Calculations on the gallium aluminum selenide GaAlSe3 in Cc (temperature: 600 K) with r2SCAN+rVV10 yield a κ_lat (a axis) of 3.0 W m⁻¹ K⁻¹, a κ_L along b of 2.4 W m⁻¹ K⁻¹ and a κ_ph ∥ c of 3.4 W m⁻¹ K⁻¹.
With r2SCAN+U, we obtain for Ga2AlVO6 in C2/c (at 300 K) a κ_L of 23 W m⁻¹ K⁻¹, a lattice thermal conductivity κ_l in the absence of isotopic disorder of 24 W m⁻¹ K⁻¹, a κ_L at 100 nm grain size of 10 W m⁻¹ K⁻¹, a lattice thermal diffusivity of 8.3 mm²/s, a C_V/V of 2.84 MJ/(m³ K) and a heat-capacity-weighted phonon–phonon linewidth in per cent of frequency of 0.74.
With r2SCAN+U, we obtain for rhombohedral double perovskite La2NiMnO6 (temperature: 300 K) a κ_lat (a axis) of 2.4 W m⁻¹ K⁻¹, a κ_L along b of 2.4 W m⁻¹ K⁻¹ and a κ_ph ∥ c of 2.9 W m⁻¹ K⁻¹.
With r²SCAN, we obtain for Ca2NBr in R-3m (temperature: 600 K) a κ_lat (a axis) of 3.1 W m⁻¹ K⁻¹, a κ_L along b of 3.1 W m⁻¹ K⁻¹ and a κ_ph ∥ c of 1.7 W m⁻¹ K⁻¹.
Calculations on MgZnSi2P4 in I-4 (temperature: 300 K) with r²SCAN yield a κ_L of 19 W m⁻¹ K⁻¹, a lattice thermal conductivity κ_l in the absence of isotopic disorder of 20 W m⁻¹ K⁻¹, a κ_L at 100 nm grain size of 6.8 W m⁻¹ K⁻¹, a lattice thermal diffusivity of 11 mm²/s, a C_V/V of 1.73 MJ/(m³ K) and a heat-capacity-weighted phonon–phonon linewidth in per cent of frequency of 0.70.
Calculations on the zinc tantalum niobium oxide ZnTaNbO6 in P2_12_12 (temperature: 300 K) with r²SCAN yield a κ_lat (a axis) of 4.8 W m⁻¹ K⁻¹, a κ_L along b of 2.9 W m⁻¹ K⁻¹ and a κ_ph ∥ c of 3.3 W m⁻¹ K⁻¹.
Calculations on NaGaGe2O6 pyroxene (temperature: 300 K) with r²SCAN yield a κ_L of 3.7 W m⁻¹ K⁻¹, a lattice thermal conductivity κ_l in the absence of isotopic disorder of 3.7 W m⁻¹ K⁻¹, a κ_L at 100 nm grain size of 2.9 W m⁻¹ K⁻¹, a lattice thermal diffusivity of 1.4 mm²/s, a C_V/V of 2.69 MJ/(m³ K) and a heat-capacity-weighted phonon–phonon linewidth in per cent of frequency of 2.9.
With r²SCAN, we obtain for the chromium vanadium selenide CrV3Se6 in P-1 (temperature: 600 K) a κ_lat (a axis) of 1.1 W m⁻¹ K⁻¹, a κ_L along b of 1.1 W m⁻¹ K⁻¹ and a κ_ph ∥ c of 1.0 W m⁻¹ K⁻¹.
With r2SCAN+U, we obtain for Cr(SeO3)F in P-1 (temperature: 300 K) a κ_lat (a axis) of 8.6 W m⁻¹ K⁻¹, a κ_L along b of 9.0 W m⁻¹ K⁻¹ and a κ_ph ∥ c of 9.3 W m⁻¹ K⁻¹.
With r2SCAN+rVV10, we obtain for the hafnium sulfide HfS2 in R-3m (temperature: 300 K) a κ_L of 10 W m⁻¹ K⁻¹, a lattice thermal conductivity κ_l in the absence of isotopic disorder of 10 W m⁻¹ K⁻¹, a κ_L at 100 nm grain size of 5.9 W m⁻¹ K⁻¹, a lattice thermal diffusivity of 6.3 mm²/s, a C_V/V of 1.65 MJ/(m³ K) and a heat-capacity-weighted phonon–phonon linewidth in per cent of frequency of 2.9.
Calculations on Ca3BN3 in P63/m (at 300 K) with r²SCAN yield a κ_L of 8.4 W m⁻¹ K⁻¹, a lattice thermal conductivity κ_l in the absence of isotopic disorder of 8.6 W m⁻¹ K⁻¹, a κ_L at 100 nm grain size of 5.6 W m⁻¹ K⁻¹, a lattice thermal diffusivity of 4.0 mm²/s, a C_V/V of 2.13 MJ/(m³ K) and a heat-capacity-weighted phonon–phonon linewidth in per cent of frequency of 1.3.
With r²SCAN, we obtain for CaTiTeO6 in P312 (at 600 K) a κ_lat (a axis) of 4.2 W m⁻¹ K⁻¹, a κ_L along b of 4.2 W m⁻¹ K⁻¹ and a κ_ph ∥ c of 2.3 W m⁻¹ K⁻¹.
With r²SCAN, we obtain for the lanthanum magnesium zinc sulfide La2MgZnS5 in Cmc2_1 (temperature: 300 K) a κ_lat (a axis) of 3.3 W m⁻¹ K⁻¹, a κ_L along b of 2.0 W m⁻¹ K⁻¹ and a κ_ph ∥ c of 2.0 W m⁻¹ K⁻¹.
Calculations on Mg3Al2Se6 in R3 (at 600 K) with r2SCAN+rVV10 yield a κ_L of 2.1 W m⁻¹ K⁻¹, a lattice thermal conductivity κ_l in the absence of isotopic disorder of 2.2 W m⁻¹ K⁻¹, a κ_L at 100 nm grain size of 1.5 W m⁻¹ K⁻¹, a lattice thermal diffusivity of 1.4 mm²/s, a C_V/V of 1.55 MJ/(m³ K) and a heat-capacity-weighted phonon–phonon linewidth in per cent of frequency of 2.9.
Calculations on the praseodymium ytterbium sulfide PrYbS3 in Cmcm (temperature: 600 K) with r²SCAN (remark: metallic, and in good metals electrons carry most of the heat; the lattice part leaves out scattering by electrons, so may be too high) yield a κ_lat (a axis) of 2.1 W m⁻¹ K⁻¹, a κ_L along b of 1.1 W m⁻¹ K⁻¹ and a κ_ph ∥ c of 1.1 W m⁻¹ K⁻¹.
With r²SCAN, we obtain for Zn2AlAsO6 in C2/c (temperature: 600 K) a κ_L of 5.3 W m⁻¹ K⁻¹, a lattice thermal conductivity κ_l in the absence of isotopic disorder of 5.3 W m⁻¹ K⁻¹, a κ_L at 100 nm grain size of 3.7 W m⁻¹ K⁻¹, a lattice thermal diffusivity of 1.4 mm²/s, a C_V/V of 3.71 MJ/(m³ K) and a heat-capacity-weighted phonon–phonon linewidth in per cent of frequency of 3.4.